DFT results

DFT (r2SCAN) gives ThAl4 [I4/mmm] a volume of the conventional unit cell (Z = 2) of 202.7 Å³.

PBE+D3(BJ) predicts that 3R-MoS2 [R3m] has a unit cell volume (hexagonal axes) of 154.5 Å³, a number of formula units Z of 3 and a volume per atom of 17.17 Å³.

PET-MAD-S 1.6 (machine-learned potential) gives K3NaS2O8 [P-3m1] a unit cell volume of 201.9 Å³, a number of atoms in the cell of 14 and a volume per atom of 14.42 Å³.

PET-OMat-S (machine-learned potential) gives PbGaSiH [P3m1] (remark: doubtful: it relaxed to a cell whose proportions differ from the given one's by over 8%) a cell volume V (4 atoms) of 79.78 Å³.

PET-MAD-S 1.6+D3(BJ) (machine-learned potential) gives Li2BaSrSb2 [P-3m1, #164] a volume of the conventional unit cell of 175.0 Å³ and a number of formula units Z of 1.

PET-OMat-S (machine-learned potential) predicts that Cd3Zn3S5Te [P3m1] has a unit cell volume (12 atoms) of 293.9 Å³ and a volume per atom of 24.49 Å³.

DFT (PBEsol) predicts that LaIn3 [Pm-3m] has a unit cell volume of 104.0 Å³, a number of atoms in the cell of 4 and a volume per atom of 26.01 Å³.

SCAN gives Sb [P63/mmc, #194] a cell volume V (2 atoms) of 52.72 Å³ and a volume per atom of 26.36 Å³.

DFT (r2SCAN) gives HfZrRuTe [P4/nmm, #129] a unit-cell volume of 158.9 Å³, a number of atoms in the cell of 8 and a volume per atom of 19.86 Å³.

MACE-MPA-0 (machine-learned potential) gives Sn3CdSeTe3 [Pmmm, #47] a unit cell volume of 244.2 Å³ and a number of formula units Z of 1.

PET-OMat-S (machine-learned potential) gives AlB3P2Bi2 [Cmm2] a cell volume (Z = 2) of 293.8 Å³.

DFT (PBEsol) gives Sr3AsClBr2 [P4/mmm, #123] a unit cell volume (Z = 1) of 229.9 Å³.

DFT (r2SCAN) gives SnGeSe2 [P4/mmm, #123] a conventional cell volume of 99.29 Å³ and a number of formula units Z of 1.

r2SCAN+U gives Mn3O(SeO3)3 [C2/m, #12] a cell volume of 893.4 Å³ and a number of formula units Z of 4.

PET-OMat-S (machine-learned potential) predicts that SnZn3Te4 [P4/mmm, #123] has a volume of the conventional unit cell (8 atoms) of 211.4 Å³.

DFT (PBEsol) predicts that YSeF [P63/mmc, #194] has a unit cell volume (Z = 2) of 106.7 Å³ and a volume per atom of 17.78 Å³.

r2SCAN+rVV10 predicts that GeSiTe3 [P-31m, #162] has a volume of the unit cell of 290.0 Å³ and a number of formula units Z of 2.

r2SCAN+rVV10 predicts that PdPt2P6 [Pbca, #61] has a cell volume of 560.5 Å³ and a number of atoms in the cell of 36.

r2SCAN+rVV10 predicts that YCF7 [P21/c, #14] has a cell volume of 814.3 Å³ and a number of formula units Z of 8.

DFT (PBEsol) predicts that NiPtAl2 [P4/mmm, #123] has a volume of the conventional unit cell (4 atoms) of 52.61 Å³ and a volume per atom of 13.15 Å³.

DFT (r2SCAN) predicts that MoAu3 [Pmmn, #59] (remark: doubtful) has a unit-cell volume (Z = 2) of 139.3 Å³.

DFT (PBEsol) gives Ru2Ni2Ge3Si [Pm] a volume of the conventional unit cell (8 atoms) of 108.8 Å³.

DFT (PBEsol) gives Hf3SnO8 [Immm, #71] a volume of the unit cell of 296.0 Å³ and a number of atoms in the cell of 24.

PET-MAD-S 1.6 (machine-learned potential) predicts that PtAu [P4/mmm, #123] has a cell volume of 32.96 Å³ and a number of formula units Z of 1.